{"formula": "Nb2P3", "sg": "C2/m, #12", "xc": "DFT-r2SCAN", "density of states within about 0.2 eV of the Fermi level [states/eV per atom]": 0.533}
{"formula": "AuTi3", "sg": "I4/mmm, #139", "xc": "rev-vdW-DF2", "density of states within about 0.2 eV of the Fermi level [states/eV per atom]": 1.405}
{"formula": "CNNbTi", "sg": "I-4m2, #119", "xc": "WC", "density of states within about 0.2 eV of the Fermi level [states/eV per atom]": 0.374}
{"formula": "Cu3Nb", "sg": "Fm-3m, #225", "xc": "WC", "density of states within about 0.2 eV of the Fermi level [states/eV per atom]": 0.372, "mean Fermi velocity [10⁵ m/s]": 4.110}
{"formula": "AlAuCu2", "sg": "P4/mmm, #123", "xc": "SCAN", "density of states within about 0.2 eV of the Fermi level [states/eV per atom]": 0.308, "mean Fermi velocity [10⁵ m/s]": 9.580}
{"formula": "CoGeSm", "sg": "P4/nmm, #129", "case": "at the lattice parameters of SmCoSi", "xc": "PBEsol+SOC", "density of states within about 0.2 eV of the Fermi level [states/eV per atom]": 3.167, "largest spin moment on one atom [μB]": 5.445, "largest orbital moment on one atom, in size [μB]": 1.695}
{"formula": "RuNi4Ga5", "sg": "P4/mmm", "case": "(110) surface, 4.2 Å film", "xc": "DFT-PBEsol", "density of states within about 0.2 eV of the Fermi level [states/eV per atom]": 0.784}
{"formula": "AsFeIrLaP", "sg": "C222, #21", "xc": "DFT-HSE06", "density of states within about 0.2 eV of the Fermi level [states/eV per atom]": 0.283}